| formula | symmetry | case | method | result | lab value |
|---|---|---|---|---|---|
| Cd8S4Se3Te | Pm | -1% uniaxial strain along [001] | Stillinger-Weber (force field) | strain energy E_s 0.795 meV/atom; axial stress under uniaxial loading (tensile positive) -0.945 GPa | - |
| Fe2CuNaS4 | Pc | - | DFT (r2SCAN) | maximum local magnetic moment 3.38 Bohr magnetons; saturation magnetic polarisation J_s 0.00 T; energy of the lowest non-ferromagnetic order relative to the ferromagnetic state -492 meV per magnetic atom | - |
| Ag3S8 | R-3 | - | DFT (r2SCAN) | lowest plasma energy E_p over electric-field directions 4.09 eV; solar absorptivity of a planar surface 47 %; T_vis (daylight, 200 nm thick film) 8 %; reflectance R at λ = 633 nm 43 %; plasmonic quality factor −ε_1/ε_2 at 633 nm 0.90; reflectance difference between polarizations at 633 nm 21 points | - |
| VOCl2 | Imm2 | - | r²SCAN+U+rVV10 | theoretical density 3.07 g cm⁻³; energy above the convex hull of competing phases -46 meV/atom | VOCl2 (Immm): density 2.88 g/cm³ (293 K, pycnometry) |
| NbScFe2O6 | P1 | - | r²SCAN+U | maximum local magnetic moment 3.45 Bohr magnetons; saturation magnetic polarisation J_s 0.00 T; energy of the lowest non-ferromagnetic order relative to the ferromagnetic state -3 meV per magnetic atom | - |
| BeBa4O3Te2 | P63/mmc | - | r²SCAN with independent particles and HSE06's gap, at 589 nm | birefringence Δn at 589 nm for a photon energy below the direct gap 0.005; refractive index n at 589 nm (below the direct band gap) 2.23 | - |
| Mn7O12 | C2/m | - | DFT (PBE) | total magnetic moment per atom 0.26 Bohr magnetons per atom | - |
| Y2O5Te | P21 | - | DFT (PBE) | energy above the convex hull of competing phases 33 meV/atom | - |
| HgLaNaSe3 | R3m | - | r²SCAN+rVV10 | electron effective mass m* 0.17 m_e | - |
| SrBiI | I4/mmm | wavelength: 633, thickness: 10 | DFT (PBEsol) | C* 32; solar absorptivity of a planar surface 44 %; T_vis (daylight, 10 nm thick film) 78 %; energy width of the hyperbolic regime 1.81 eV; reflectance difference between polarizations at 633 nm 57 points | - |
| TiHfCN | P4/mmm | same cell size and shape as HfZrCN | DFT (PBE) | electronic DOS in a window of about ±0.2 eV centered on the Fermi energy 0.336 states/eV per atom; average Fermi velocity 6.040 10⁵ m/s | - |
| Al2RhIr | P3m1 | - | PET-OMat-S (machine-learned potential) | G_H 52.73 GPa; VRH Young's modulus 142.3 GPa; elastic stiffness constant C11 266.1 GPa; elastic stiffness constant C12 90.40 GPa; elastic stiffness constant C13 90.74 GPa; elastic stiffness constant C33 352.1 GPa | - |
| TiSb12O20 | I23 | - | DFT (r2SCAN) | total magnetic moment per atom 0.00 Bohr magnetons per atom | - |
| TlAsO3 | R-3 | - | DFT (r2SCAN) | ΔH_f -1.22 eV/atom | - |
| CdBaP2O7 | P-1 | - | r²SCAN+rVV10 | dn_avg/dP 4.77 10⁻³ per GPa; stress-optical constant C_max 5.2 per TPa; largest longitudinal-mode acousto-optic figure of merit 2.18 10⁻¹⁵ s³/kg; Brillouin figure (n⁷p²/ρv)_max 74.6 10⁻⁹ m² s/kg | - |
| La2O5Te | P21 | - | DFT (PBE) | calculated smallest valence-to-conduction band separation at the same k-point 3.69 eV | - |